intermetallic Rh2In2Sn in No. 164; PBEsol; DOS within ~0.2 eV of EF: 0.436 states/eV per atom; polycrystalline shear modulus in the Voigt-Reuss-Hill approximation: 53.75 GPa; E_VRH: 142.6 GPa; C11: 206.0 GPa; C12: 105.1 GPa; C13: 96.47 GPa
amorphous Al41B37Mg22 oxide; r²SCAN+rVV10 (remark: a learned potential made the glass; this method failed its lab check; its conductivities tend to be low); harmonic (Allen-Feldman) thermal conductivity at 600 K: 1.26 W/(m K)
Bi2OSe2 in P4/nmm, at 300 K; r²SCAN+rVV10; phonon frequency below which 50% of the heat is carried: 54 cm⁻¹; phonon frequency below which 90% of the heat is carried: 143 cm⁻¹
BaSi2O5 in C2/c, (100) surface, ending in half a plane of O over half a plane of SiO, half a plane of SiO, half a plane of O and O, from the bulk band edges; HSE06; valence band maximum below the vacuum level: 8.52 eV